Simulation summary

When Hf2MnIn (P4/mmm, no. 123) is calculated with PBEsol+DMFT, the Sommerfeld coefficient γ is 4.764 mJ/(mol K²).